formula & symmetry & theory & reflection dip wavelength λ$_{dip}$ [nm] & dip reflectance [%] \\
\hline
monoclinic Cu$_{2}$Zn$_{7}$Ga$_{2}$ & C2/m & r2SCAN & 670 & 76 \\
orthorhombic TiPt$_{2}$Au & Pmmn & r2SCAN & 520 & 53 \\
tetragonal Ca$_{2}$Pt$_{3}$Al$_{4}$Si & P$\bar{4}$m2 & r2SCAN & 670 & 59 \\
tetragonal YRhCu$_{2}$ & I4/mmm & r2SCAN & 440 & 47 \\
tetragonal Dy$_{2}$CdGe$_{2}$ & P4/mbm & r2SCAN & 690 & 44 \\
cubic HfTiCoNi & F$\bar{4}$3m & r2SCAN & 480 & 43 \\
tetragonal LaAgBi$_{2}$ & P4/nmm & r²SCAN+rVV10 & 720 & 47 \\
orthorhombic NiCuGa$_{2}$ & Pnma & r2SCAN & 700 & 54 \\
cubic Ti$_{2}$Rh$_{6}$H & Fm$\bar{3}$m & r2SCAN & 510 & 62 \\
SrTa2Nb2O6 & P4/mmm & r2SCAN & 410 & 32 \\
tetragonal ZrGa$_{2}$Al & P4/mmm & r2SCAN & 540 & 49 \\
cubic La$_{7}$In & Fm$\bar{3}$m & r2SCAN & 700 & 69 \\
Ba2Mg4GaSi3 & P-4m2 & r2SCAN & 630 & 37 \\
hexagonal Sc$_{4}$AuC$_{2}$Bi & P$\bar{6}$m2 & r2SCAN & 720 & 34 \\
tetragonal SrNi$_{2}$P$_{2}$ & P4/nmm & r2SCAN & 430 & 27 \\
hexagonal LaPd$_{6}$Al$_{4}$ & P$\bar{6}$m2 & r2SCAN & 560 & 48 \\